First-principles data

| Formula | Symmetry | Theory | Result |
|---|---|---|---|
| YNbN2 | Pnma, orthorhombic | r²SCAN | unit cell volume 201.5 Å³; number of formula units Z 4 |
| TiCo2 | Pnma, orthorhombic | PBEsol | cell volume 138.7 Å³; number of formula units Z 4 |
| CrSnO2 | R-3m | r2SCAN+U | unit-cell volume (hexagonal axes) 159.5 Å³; number of formula units Z 3 |
| AuAs4 | P21/c | r²SCAN | cell volume (10 atoms) 225.9 Å³; volume per atom 22.59 Å³ |
| matlockite-type lead fluorobromide | - | HSE06+D3 | unit-cell volume 129.4 Å³; number of formula units Z 2 |
| K2InO | P-3m1, trigonal | optB86b-vdW | volume of the unit cell (Z = 2) 182.2 Å³ |
| Zn7Fe2O10 | R3m | r2SCANh | unit-cell volume (hexagonal axes, 57 atoms) 651.5 Å³ |
| LiCd2GaTe4 | I-42m, tetragonal | r²SCAN | cell volume V (16 atoms) 522.7 Å³ |
| PbSi2 | C2/m | PBE | cell volume V 317.9 Å³; number of atoms in the cell 12 |
| AgNi2Ga | P4/mmm, tetragonal | mBEEF | volume of the unit cell (Z = 1) 50.81 Å³ |
| Cu2ZnGeTe2S2 | C2, monoclinic | HSE06 | unit cell volume (16 atoms) 365.4 Å³ |
| TiFeNi2 | P63/mmc, hexagonal | r²SCAN | unit-cell volume (Z = 6) 282.7 Å³; volume per atom 11.78 Å³ |
| Ti2Ir2ZnSn2 | R3m, rhombohedral | r²SCAN | unit-cell volume (hexagonal axes) 365.2 Å³; number of atoms in the cell 21 |
| AlBN2 | R3m, rhombohedral | MACE-MPA-0 (machine-learned potential) | unit cell volume (hexagonal axes) 99.69 Å³; number of atoms in the cell 12 |
| Au3NbS3Se | R3m, rhombohedral | HSE06 | unit cell volume (hexagonal axes) 639.5 Å³; number of atoms in the cell 24 |
| ordered PtSe1.5S0.5 | P-3m1, trigonal | rev-vdW-DF2 | unit-cell volume (12 atoms) 240.8 Å³ |